Within r²SCAN+D3(BJ), ordered Cd0.5Hg0.5Se (space group P-4m2) is found to have a V/N of 29 Å³/atom.
Within PET-OMAD-S (machine-learned potential), GaBSb2 (space group R3m) is found to have a lowest Γ-point phonon frequency excluding acoustic modes (imaginary reported as negative) of 56.83 cm^-1.
Within r²SCAN+U, Cr5Lu7O18 (space group P21/c) is found to have a ΔE_f of -3.3 eV per atom.
The (001) surface of Ta3Ge4Si2 (space group C2) (20.0 Å film) was studied in r2SCAN (remark: doubtful: it includes the strain energy of another functional's geometry), where its γ_surf equals 2.1 J m-2.
Within an independent-particle absorption spectrum (r²SCAN, shifted to HSE06's gap), ZnNaP (space group P4/nmm) (gap: HSE06, wavelength: 589, thickness: 500) is found to have a theoretical optical absorption edge minus bandgap of 0.53 eV, an optical constant n at 589 nm of 3.13 and a Δn at 589 nm of 0.267.
TaSiAs (space group P4/nmm) was studied in r²SCAN+rVV10, where its bulk modulus B_0 equals 174 GPa.
sulvanite-type Cu3VTe4 (space group P-43m) was studied in r2SCAN, where its static dielectric constant κ equals 11.
Within r2SCAN, Sc2C3N6 (space group R32) is found to have an electronic dielectric constant of 4.36, a lowest optical phonon frequency at Γ of 64 cm^-1 and a highest zone-centre phonon wavenumber with the longitudinal-optical (LO) correction of 2265 cm^-1.